{"compound": "Ga3BAs4", "space_group": "Cm", "method": "r2SCAN meta-GGA", "volume [Å³/atom]": 20.3}
{"compound": "InLa₂Te", "space_group": "Pmmm", "method": "r2SCAN+rVV10", "resistivity times mean free path along worst axis [×10⁻¹⁶ Ω m²]": 32.5}
{"compound": "Zn₃CuPd₄La₂", "space_group": "P4̄m2", "method": "r2SCAN meta-GGA", "electrons per atom (filled shells, La 5d)": 2.2, "band centre from the Fermi level (filled shells, La 5d) [eV]": -2.54, "electrons per atom (filled shells, La 4f)": 0.2, "band centre from the Fermi level (filled shells, La 4f) [eV]": -2.06, "electrons per atom (filled shells, Pd 4d)": 9.4, "band centre from the Fermi level (filled shells, Pd 4d) [eV]": -3.23}
{"compound": "Pb₃Li₁₄Rb₂O₁₄", "space_group": "Immm", "system": "Cr at the Li position (Cr_Li), Wyckoff position 8l (0, 0.35, 0.27)", "method": "r2SCAN with HSE06 band edges", "remark": "further charges may be stable", "transition level below conduction band (+4/+3) [eV]": 3.05, "transition level above valence band (+3/+2) [eV]": 2.05, "transition level below conduction band (+3/+2) [eV]": 1.37, "transition level above valence band (+2/+1) [eV]": 2.65, "transition level below conduction band (+2/+1) [eV]": 0.78}
{"compound": "Ga₂In₆PdO₈", "space_group": "Fm3̄m", "method": "r2SCAN meta-GGA", "electrons per atom (filled shells, Pd 4d)": 9.2, "band centre from the valence band top (filled shells, Pd 4d) [eV]": -2.77, "electrons per atom (filled shells, In 5s)": 0.9, "band centre from the valence band top (filled shells, In 5s) [eV]": -4.13, "electrons per atom (filled shells, In 5p)": 1.1, "band centre from the valence band top (filled shells, In 5p) [eV]": -2.93}
{"compound": "Rb3CrCl6", "space_group": "R-3c", "method": "r2SCAN+U+rVV10", "calculated band gap [eV]": 3.05}
{"compound": "OsNiTe₄", "space_group": "P2₁/c", "method": "r2SCAN meta-GGA", "net magnetic moment [μB/atom]": 0.00}
{"compound": "Cr2Rh5", "space_group": "C2/c", "method": "r2SCAN+rVV10", "remark": "doubtful: it includes the strain energy of another functional's geometry", "formation energy [eV/atom]": -0.01}
{"compound": "BiBrCl₄", "space_group": "C2/c", "method": "r2SCAN+rVV10", "hole mass (at 2° from c) [m_e]": 3.4, "hole mass (along b) [m_e]": 11, "hole mass (at 2° from the normal to the bc plane) [m_e]": 12}
{"compound": "GdFrS₂", "space_group": "R3̄m", "method": "r2SCAN+rVV10 shifted to the HSE06 gap", "onset of direct absorption at 1 per μm [eV]": 3.43, "calculated onset above band gap [eV]": 0.40, "onset of direct absorption at 10 per μm [eV]": 3.61, "direct absorption at 589 nm [per μm]": 0.00, "efficiency of an ideal solar cell 0.5 μm thick by direct absorption [%]": 1.8}
{"compound": "Te", "space_group": "P21", "method": "HSE06+D3(BJ)", "calculated band gap [eV]": 0.57, "experiment": "Te (helical chains): band gap = 0.33 eV"}
{"compound": "Co₇O₁₂As₂", "space_group": "Imma", "system": "300 K", "method": "r2SCAN+U", "cubic forces at classical thermal displacements percent of harmonic": 16, "four phonon percent of heat carrying phonons scattering": 4, "tunnelling percent of conductivity": 7}
{"compound": "Mg₃BN₃", "space_group": "P4/mmm", "system": "Be at the B position (Be_B)", "method": "r2SCAN with HSE06 band edges", "transition level above valence band (0/-1) [eV]": 0.06, "transition level below conduction band (0/-1) [eV]": 1.20}
{"compound": "La2GdAuO6", "space_group": "P-1", "method": "r2SCAN meta-GGA", "nearest neighbours (Au–O) [Å]": 2.01, "nearest neighbours (Gd–O) [Å]": 2.33, "nearest neighbours (La–O) [Å]": 2.36}
{"compound": "monoclinic La₂SiO₅", "system": "La interstitial (Laᵢ), growth conditions giving the lowest defect formation energy", "method": "r2SCAN with HSE06 band edges", "formation energy with Fermi level in mid gap [eV]": 1.60}
{"compound": "Cu₅Pt₆Si", "space_group": "Immm", "method": "r2SCAN meta-GGA", "plasma frequency [eV]": 5.79, "rms Fermi velocity [×10⁵ m/s]": 6.95, "resistivity times mean free path [×10⁻¹⁶ Ω m²]": 10.8, "lowest plasma frequency [eV]": 5.31, "highest plasma frequency [eV]": 6.41, "resistivity times mean free path along best axis [×10⁻¹⁶ Ω m²]": 9.08}